Simulation summary

## 6H-SiC (P6_3mc), Li-for-Si substitution (Li_Si) (site 1 of 3), sublattice concentration 1/24
r2SCAN results
substitution energy E_sub: 5.3 eV

## MgCr2Te4 (I41/amd), Ti substituting for Cr, 1 in 8
PET-OMat-S (machine-learned potential) results
substitution energy E_sub: -0.9 eV